First-principles data

| formula | symmetry | method | remark | result |
|---|---|---|---|---|
| YCr(BO3)2 | R-3 | r2SCAN | not an altermagnet | spin polarisation of a current along its best direction 0.00 %; largest altermagnetic splitting 0.00 eV; mean altermagnetic splitting 0.000 eV |
| YCo | I41/amd | r2SCAN | - | spin polarisation of a current along its best direction 40 %; largest altermagnetic splitting 0.53 eV; mean altermagnetic splitting 0.097 eV; lead of the best altermagnetic order over the best other 16.8 meV per magnetic atom |
| Ni2IrO4 | Immm | r²SCAN+U | not an altermagnet | spin polarisation of a current along its best direction 0.00 %; largest altermagnetic splitting 0.00 eV; mean altermagnetic splitting 0.000 eV |
| LiMnVF7 | Cc | r²SCAN+U | not an altermagnet | spin polarisation of a current along its best direction 0.00 %; largest altermagnetic splitting 0.00 eV; mean altermagnetic splitting 0.000 eV |
| KCrVOS2 | Imma | r2SCAN | not an altermagnet, but too close in energy to one to be ranked | spin polarisation of a current along its best direction 0.00 %; largest altermagnetic splitting 0.00 eV; mean altermagnetic splitting 0.000 eV |